First-principles data

r2SCAN+U predicts that CaNiSc4O8 (R3m) has a volume of the unit cell (hexagonal axes, 42 atoms) of 526.3 Å³. MACE-MPA-0 (machine-learned potential) predicts that KMoIn2F6 (Fm-3m) has a volume of the unit cell of 796.7 Å³, a number of atoms in the cell of 40 and a volume per atom of 19.92 Å³. optB86b-vdW gives zirconium monochloride (ZrCl) (R-3m) a volume of the unit cell (hexagonal axes, 12 atoms) of 269.2 Å³. GGA-PBE gives Pt4GeSi (P-6m2) a volume of the unit cell (6 atoms) of 93.45 Å³. r²SCAN gives YPt5Sb (P4/mmm) a volume of the unit cell of 126.8 Å³, a number of formula units Z of 1 and a volume per atom of 18.12 Å³. r2SCAN+D4 predicts that mercury sulfide (HgS) (Pnma) has a volume of the unit cell (8 atoms) of 199.4 Å³. GGA-PBEsol predicts that CrRu2Pb (R-3m) has a volume of the unit cell (hexagonal axes, 12 atoms) of 182.6 Å³. r²SCAN predicts that CsMnCl4 (R-3) has a volume of the unit cell (hexagonal axes, Z = 9) of 1623 Å³. r²SCAN predicts that Pd2PuO6 (P-31m) has a volume of the unit cell (Z = 1) of 109.8 Å³. r²SCAN gives Sr3Rh7Cu2 (R-3m) a volume of the unit cell (hexagonal axes) of 640.8 Å³ and a number of formula units Z of 3. SevenNet-0 (machine-learned potential) gives hafnium titanate (HfTiO4) (P-421m) a volume of the unit cell (12 atoms) of 140.5 Å³. r²SCAN gives skutterudite cobalt triphosphide a volume of the unit cell (32 atoms) of 454.7 Å³. MACE-MPA-0 (machine-learned potential) gives Mn2Ni12AlCd (I4/mmm) a volume of the unit cell (32 atoms) of 377.1 Å³ and a volume per atom of 11.78 Å³. optPBE-vdW predicts that CdSnAsSb (Cc) has a volume of the unit cell of 529.9 Å³ and a number of formula units Z of 4. PBEsol+D3(BJ) gives gray arsenic (R-3m) a volume of the unit cell (hexagonal axes, 6 atoms) of 119.4 Å³. r²SCAN gives UCoNi (Imma) a volume of the unit cell (12 atoms) of 168.8 Å³ and a volume per atom of 14.07 Å³.